Calculations on ScAlTeO6 (P-31c) with DFT-r2SCAN yield an electron band mass of 1.20 m_0.
Calculations on In2O3 (Pnma) with DFT-r2SCAN (remark: doubtful) yield an εs of 34.8.
Calculations on NaSr2IO6 (P21/c) with DFT-r2SCAN yield a bulk elastic modulus of 80 GPa.
Calculations on sulfur replacing oxygen (next to 2 As and 1 Ru) in RuAsO4 (I41md) (substituted fraction x = 1/16) with r2SCAN+D3(BJ)-ATM (remark: doubtful: the cell isn't fully relaxed) yield an energy of substitution of 3.14 eV.
With r2SCAN+rVV10, we obtain for La4SbP2O (Cmcm) a density of states at the Fermi level of 0.42 per eV per atom.
With DFT-r2SCAN, we obtain for Li4Ag4Al (I4/mmm) an optical reflectivity R at 450 nm of 65 %, an optical reflectivity R at 550 nm of 79 %, an optical reflectivity R at 633 nm of 82 % and an optical reflectivity R at 650 nm of 82 %.
Calculations on YIr2B2C (I4/mmm) with r2SCAN, from the Fermi surface yield an average plasma frequency of 5.16 eV.
With DFT-r2SCAN, we obtain for Mg3PdAu2Ga3 (P-62m) a λ at the reflectance dip of 560 nm and a reflectivity at the dip wavelength of 53 %.